DFT results

Crystal	Space group	Method	Lowest zone-center optical phonon frequency (negative if imaginary) [cm⁻¹]
ScRh$_2$Ag	P4/mmm	HSE06	97.91
GeGa2O4	Ama2	GFN1-xTB (tight binding)	35.47